Task: estimate the r2SCAN shifted to the HSE06 gap result for Ag2SbO4 [P4122].
Answer: theoretical onset–gap separation (E_onset − E_gap) 0.02 eV, direct optical absorption onset E_onset at 10 μm⁻¹ 1.55 eV and theoretical maximum power conversion efficiency of a 0.5 μm thick solar cell from direct absorption 32.6 %

Q: What does r2SCAN with HSE06 band edges give for a fluorine-for-oxygen substitution in triclinic bismuth tantalum oxide Bi3TaO7 [P-1] (2i site at (0.47, 0.38, 0.69), under the growth conditions most favorable for the defect) (remark: further charges may be stable)?
A: The ΔE_f(q = +1) with the Fermi energy at the VBM is -1.79 eV.